Simulation summary

r2SCAN+rVV10 run on triclinic C₁₇H₁₇BrClNO₃ (P1̄, triclinic) finished: me* = 2.00 m₀
r2SCAN+rVV10 run on CaSn2I6 (R-3m) finished: me* = 0.41 m₀
r²SCAN run on La6MoO12 (R-3) finished: me* = 15.00 m₀
r²SCAN run on rhombohedral Nb₃Sb(PO₄)₆ (R3, rhombohedral) finished: me* = 7.40 m₀
SG4 run on InAl2P2As (I-4m2) (remark: doubtful) finished: me* = 0.32 m₀
r2SCAN+rVV10 run on LiH2SeI (Pmma) finished: me* = 0.45 m₀
HLE17 run on rhombohedral S, at 1 GPa finished: me* = 1.35 m₀
r²SCAN run on LiBaHoS3 (Cmcm) finished: me* = 0.49 m₀